Simulation summary

fcc Pd by r²SCAN => volume of the conventional unit cell (4 atoms) 59.93 Å³, volume per atom 14.98 Å³
ordered Sr0.25Ca0.75TiO3 (Amm2) by r²SCAN => volume of the conventional unit cell 457.4 Å³, number of atoms in the cell 40
InCsO2 (Pna21) by r2SCAN+rVV10 => cell volume 334.1 Å³, number of atoms in the cell 16, volume per atom 20.88 Å³
RuCo3La2 (C2/m) by r²SCAN => unit-cell volume 211.8 Å³, number of atoms in the cell 12, volume per atom 17.65 Å³
Mo2Na2O7 (P21) by r2SCAN+rVV10 => conventional cell volume (Z = 2) 274.3 Å³, volume per atom 12.47 Å³
Ni4CaGe6 (I-42m) by r²SCAN => unit-cell volume (Z = 2) 344.1 Å³, volume per atom 15.64 Å³
B2 AuCd (Pm-3m) by GGA-PBE => unit cell volume (Z = 1) 38.84 Å³, volume per atom 19.42 Å³
Sn3GeSi10 (R3m) by MACE-MPA-0 (machine-learned potential) => cell volume (hexagonal axes, Z = 3) 991.8 Å³
Zr5Se4 (I4/m) by GGA-PBEsol => conventional cell volume 385.4 Å³, number of atoms in the cell 18
GaIn3As4 (P-43m) by PBE+D3(BJ) => unit cell volume 220.7 Å³, number of formula units Z 1
VMg2O3 (C2/m) by r2SCAN+U => conventional cell volume 229.4 Å³, number of atoms in the cell 24, volume per atom 9.560 Å³
HfZnO3 (R-3) by r²SCAN => cell volume (hexagonal axes, Z = 6) 345.9 Å³
NbSrO3 (Pm-3m) by SevenNet-0 (machine-learned potential) => unit cell volume 68.35 Å³, number of atoms in the cell 5, volume per atom 13.67 Å³
CsKCeS3 (C2/c) by r2SCAN+rVV10 => cell volume (Z = 4) 816.0 Å³
GaSc2S4 (R-3m) by r²SCAN => unit-cell volume (hexagonal axes, Z = 6) 1040 Å³
CsCl-type InLa by HSE => conventional cell volume 61.73 Å³, number of formula units Z 1, volume per atom 30.86 Å³
RuAsO4 (I41md) by r²SCAN => unit cell volume 242.4 Å³, number of formula units Z 4, volume per atom 10.10 Å³
In5AsSb4 (R3m) by GGA-PBEsol => unit-cell volume (hexagonal axes) 1001 Å³, number of formula units Z 3, volume per atom 33.36 Å³
ZrHf2C3 (Immm) by GGA-PBEsol => unit cell volume (12 atoms) 149.2 Å³, volume per atom 12.43 Å³
VInO4 (Cmmm) by CHGNet 0.3.0 (machine-learned potential) => unit cell volume (12 atoms) 140.6 Å³
Ga4Sb3P (P-43m) by GGA-PBE => conventional cell volume 220.1 Å³, number of formula units Z 1, volume per atom 27.51 Å³
Os5TaLu2Si2 (P4/mbm) by GGA-PBE => cell volume V (20 atoms) 325.2 Å³
RuAlMo4N2 (P-6m2) by GGA-PBEsol => unit cell volume 99.23 Å³, number of atoms in the cell 8
SnS2 (P21/c) by rVV10 => volume of the unit cell 1423 Å³, number of atoms in the cell 48, volume per atom 29.65 Å³
ordered TaTe1.5Se0.5 (P-6m2) by r2SCAN+rVV10 => cell volume V (12 atoms) 314.6 Å³
stannite ZnCu2GeSe4 by vdW-DF3-opt2 => volume of the unit cell (16 atoms) 353.3 Å³
NbKS2 (P63/mmc) by GGA-PBEsol => cell volume V 156.1 Å³, number of formula units Z 2, volume per atom 19.52 Å³
chalcopyrite CdGeP2 (I-42d) by B3LYP => cell volume (16 atoms) 376.2 Å³
B2 CuY by PET-MAD-S 1.6 (machine-learned potential) => unit-cell volume (Z = 1) 41.57 Å³, volume per atom 20.78 Å³
GaScCa (Pnma) by r²SCAN => unit-cell volume 298.6 Å³, number of formula units Z 4, volume per atom 24.88 Å³
ZnLaGe (P-6m2) by r²SCAN => unit cell volume (Z = 1) 69.66 Å³, volume per atom 23.22 Å³
SiCl2 (Pnma) by optB86b-vdW => volume of the conventional unit cell (12 atoms) 340.3 Å³